Simulation summary

Compound & Space group & Method & Remark & Result \\
\hline
TiNi4Al5 & P4/mmm & MEAM (force field) & doubtful: it relaxed to a cell whose proportions differ from the given one's by over 8% & unit cell volume 129.5 Å³; number of atoms in the cell 10; volume per atom 12.95 Å³ \\
rhombohedral Co₂PF & R3̄m, #166 & CHGNet 0.3.0 (machine-learned potential) & doubtful: it relaxed to a cell whose proportions differ from the given one's by over 8% & unit-cell volume (hexagonal axes) 131.8 Å³; number of formula units Z 3; volume per atom 10.99 Å³ \\
Cd3Ge & Fm-3m & PBEsol & - & unit cell volume 331.8 Å³; number of atoms in the cell 16 \\
trigonal Al₃B₃N₅P & P3m1, #156 & PBE+D3(BJ) & - & unit cell volume (12 atoms) 142.5 Å³ \\
RbKS & P4/nmm & PBEsol & - & unit cell volume (6 atoms) 194.5 Å³ \\
tetragonal RhIn₂ & P4/mmm, #123 & r²SCAN & - & unit cell volume 63.39 Å³; number of atoms in the cell 3 \\
rhombohedral GaBN₂ & R3m, #160 & PBEsol & - & cell volume V (hexagonal axes) 102.7 Å³; number of atoms in the cell 12 \\
monoclinic (NH₃OH)Cl & P2₁/c, #14 & r²SCAN+rVV10 & - & unit cell volume (28 atoms) 262.1 Å³ \\
cubic ScCd₂Zn & Fm3̄m, #225 & PET-MAD-S 1.6 (machine-learned potential) & - & unit cell volume 303.3 Å³; number of atoms in the cell 16; volume per atom 18.96 Å³ \\
monoclinic potassium bismuth sulfide & C2/c, #15 & r²SCAN+rVV10 & - & cell volume V 463.0 Å³; number of atoms in the cell 16; volume per atom 28.94 Å³ \\
monoclinic BaTbAgS₃ & C2/m, #12 & HSE06 & - & unit-cell volume (Z = 4) 597.4 Å³ \\
rhombohedral SrBiAlTiO₆ & R3, #146 & r²SCAN & - & cell volume V (hexagonal axes) 351.6 Å³; number of formula units Z 3 \\